DFT results

B1 Cs1 O4 Si1 (space group Pna2₁, No. 33) was studied in r2SCAN0, where its conventional cell volume equals 371.0 Å³, its number of atoms in the cell equals 28 and its volume per atom equals 13.25 Å³.
Within LAK, S1 Se1 Zn2 (space group P4̄m2, No. 115) is found to have a volume of the conventional unit cell of 175.9 Å³ and a number of atoms in the cell of 8.